- Cu2SeBr [R3m]: PBE+D3 cell volume (hexagonal axes) 259.0 Å³, number of atoms in the cell 12
- SrCrF6 [R-3m, No. 166]: MACE-MPA-0 (machine-learned potential) cell volume (hexagonal axes, 24 atoms) 327.7 Å³
- CoNbTe2 [P2_1/c, No. 14]: r2SCAN meta-GGA cell volume 382.2 Å³, number of formula units Z 4
- Cu2Al2S3Te [C2, No. 5]: PET-MAD-S 1.6 (machine-learned potential) cell volume 325.1 Å³, number of atoms in the cell 16
- MgSeS [Cm, No. 8]: r2SCAN meta-GGA cell volume (Z = 2) 135.7 Å³
- C10H7Br2NO3S [P-1, No. 2]: HSE06+D3 cell volume 619.8 Å³, number of formula units Z 2
- La6NiBr10 [P-1]: r2SCAN+rVV10 cell volume (17 atoms) 582.8 Å³
- willemite-II silicon nitride: PW91 cell volume (Z = 4) 274.8 Å³
- NaIrP2O7 [P-31c, No. 163]: r2SCAN meta-GGA cell volume 274.1 Å³, number of formula units Z 2
- Tl2ZnBr4 [Pnma, No. 62]: r2SCAN+rVV10 cell volume 903.3 Å³, number of formula units Z 4, volume per atom 32.26 Å³
- Na2La2Th5 [P-3m1]: r2SCAN+rVV10 cell volume (Z = 1) 299.9 Å³
- InGa2Al2Sb5 [R3m]: DFT (PBEsol) cell volume (hexagonal axes) 901.5 Å³, number of formula units Z 3